moganite (SiO2) (space group C2/c) (-1.6% biaxial strain in the (010) plane) was studied in HSE06+BSE, where its binding energy E_bind of the lowest momentum-direct exciton equals 1.060 eV and its index of refraction at 589 nm (excitons included) equals 1.615. Measurements on unstrained SiO2 (phase not stated) find a refractive index of 1.54 (powder, filler pigment). Measurements on unstrained SiO2 (α-quartz, P3121) find an exciton binding energy of 0.6 eV (single crystal, approximate, absorption edge minus first exciton peak).
Within r²SCAN+rVV10, a ZrH2 (112)/YB4 (001) stack is found to have an ideal work of separation (W_sep) of 3.34 J/m^2, a smallest cross-interface atomic separation of 2.18 angstrom and a work function of the film minus that of the substrate of -1.47 eV.
Within r²SCAN+D3(BJ), MgZnS2 (space group Pna21) is found to have a mean electronic dielectric constant ε∞ of 4.486 and a polarization-averaged long-wavelength refractive index of 2.118.
Within r²SCAN+U+rVV10 shifted to the HSE06 gap, K3Fe2Cl9 (space group P-3m1) is found to have a direct absorption onset at α = 1 μm⁻¹ of 2.99 eV, a computed E_onset − Eg of 0.01 eV, a direct absorption onset at α = 10 μm⁻¹ of 3.32 eV, an α at 589 nm (direct transitions only) of 0.00 per μm and a limiting efficiency of a 0.5-micrometre-thick solar cell based on the direct absorption spectrum of 4.7 %.
NbSi (space group Immm) was studied in r2SCAN meta-GGA, where its bulk modulus K equals 172 GPa.
RuPdIn2 (space group P4/mmm) was studied in r2SCAN meta-GGA, where its average Bader volume of Ru equals 18.2 Å^3, its average Bader volume of Pd equals 18.3 Å^3 and its average Bader volume of In equals 15.5 Å^3.
Within r²SCAN+rVV10, Ge2AsTe3 (space group Immm) is found to have a DOS at EF with SOC of 0.47 per eV per atom.
BaTiSe3 (space group P63/mmc) was studied in optPBE-vdW (remark: doubtful), where its mean density of states in a window of roughly ±0.2 eV centred on EF equals 0.388 states/eV per atom.
Within r²SCAN+rVV10 shifted to the HSE06 gap, Cs4HBrCl2 (space group P2/m) is found to have a n(0) of 1.60, a high-frequency dielectric constant of 2.57, an index of refraction at 589 nm of 1.63, a birefringence Δn at long wavelengths of 0.002, a birefringence at 589 nm of 0.002 and a νd of 32.
Within r²SCAN with HSE06 band edges, InAl3P4 (space group P-43m) is found to have a p-type Fermi-level pinning energy relative to the valence band maximum of -0.01 eV and an n-type pinning energy below the conduction band minimum of -0.44 eV.
NaTlNiF6 (space group P-31c) was studied in r²SCAN+U, where its Na-projected ⟨ωph⟩ equals 185 1/cm, its Tl-projected ⟨ωph⟩ equals 112 1/cm, its Ni-projected ⟨ωph⟩ equals 233 1/cm and its F-projected ⟨ωph⟩ equals 281 1/cm.
SnSb3Te6 (space group Cm) was studied in r²SCAN+rVV10, where its bulk modulus K equals 32 GPa.
Within SOGGA, the (100) face of Mg2HgZn2Se5 (space group I-4m2) (film 8.3 angstroms in thickness) (remark: doubtful: it includes the strain energy of another functional's geometry) is found to have an E_surf of 0.39 J/m^2.
PdGeRuO6 (space group P42nm) was studied in r2SCAN meta-GGA, where its bulk modulus K equals 244 GPa.
La2Y3In (space group Cmmm) was studied in r2SCAN meta-GGA, where its bulk modulus K equals 36 GPa.
Within HSE06 hybrid DFT, an Al atom occupying a Ti lattice site paired with a F atom occupying an O lattice site in rutile TiO2 (remark: sensitive to the host's soft mode) is found to have a total magnetic moment in charge state +1 of 1 μB, a total magnetic moment in charge state 0 of 0 μB and a total magnetic moment in charge state -1 of 1 μB.
NiAgGa4 (space group P4/mmm) (-3% uniaxial strain along [001]) was studied in r2SCAN meta-GGA, where its average transverse strain equals 1.250 %.
Within r2SCAN meta-GGA, Hf2ZrNi2 (space group P4/mbm) is found to have a ΔEf of -0.34 eV/atom.
Ho2Fe2Si2C (space group C2/m) was studied in r2SCAN meta-GGA, where its plasma frequency ωp equals 1.56 eV, its root-mean-square Fermi velocity equals 2.12 ×10⁵ m/s, its ρλ equals 47.5 ×10⁻¹⁶ Ω m², its minimum plasma energy ħω_p equals 1.26 eV, its ωp,max equals 1.75 eV and its ρλ product along the best axis equals 37.4 ×10⁻¹⁶ Ω m².
Within r2SCAN meta-GGA, Bi2Pd3RhO8 (space group P-1) is found to have an ε2 at 3 eV excluding the intraband (Drude) term of 6.7 and an ε2 at 5 eV excluding the intraband (Drude) term of 9.1.
An Al atom occupying a Zr lattice site in cubic perovskite BaZrO3 was studied in r²SCAN with HSE06 band edges, where its 300 K emission peak width (FWHM) for capture of a CBM electron by the 0 charge state equals 0.66 eV.
NiMnIn2O6 (space group P21/c) was studied in r²SCAN+U, where its ratio of bulk modulus to shear modulus equals 2.23, its P-wave velocity VP equals 6.65 km s⁻¹, its shear sound velocity equals 3.52 km s⁻¹, its average acoustic velocity equals 3.94 km s⁻¹, its TD equals 537 K and its amorphous limit of the lattice thermal conductivity equals 1.6 W/mK.
MgZrZn (space group P4/nmm) was studied in DFT (PBEsol), where its bulk modulus K equals 70 GPa.
Within r²SCAN+SOC, electrons in MgBeSe2 (space group Cm) is found to have a highest power factor normalised by the relaxation time at 300 K of 9.4 ×10¹⁰ W/(m K² s), a highest power factor normalised by the relaxation time at 600 K of 25 ×10¹⁰ W/(m K² s) and a highest power factor normalised by the relaxation time at 900 K of 44 ×10¹⁰ W/(m K² s).